First-principles data

* tantalum diphosphide (TaP2) (#71): r2SCAN unit cell volume 193.7 Å³, number of formula units Z 4